Simulation summary

* La1 Mg2 Sn2 (space group P4/mmm): r2SCAN meta-GGA formation energy -0.52 eV atom⁻¹
* ordered Hg0.75Zn0.25Se0.5Te0.5 (space group Pmm2): r2SCAN meta-GGA formation energy -0.32 eV atom⁻¹